Computed values

DFT (PBEsol) gives BaNi2P2 (space group I4/mmm, no. 139) a bulk resistivity × MFP, c direction of 18.69 10⁻¹⁶ Ω m². DFT (PBEsol) gives B2 ZrRu (space group Pm-3m) (+1.5% biaxial strain in the (001) plane) a bulk resistivity × MFP, c direction of 16.25 10⁻¹⁶ Ω m², an E_strained − E_unstrained of 8.502 meV per atom and a mean in-plane normal stress in the tension-positive convention of 5.473 GPa. DFT (PBEsol) predicts that Zr3CN (space group R3m, no. 160) has a bulk resistivity × MFP, c direction of 20.70 10⁻¹⁶ Ω m². DFT (PBEsol) predicts that NbW (space group P4/mmm, no. 123) (superlattice with 3/3 periodicity) has a bulk resistivity × MFP, c direction of 10.13 10⁻¹⁶ Ω m².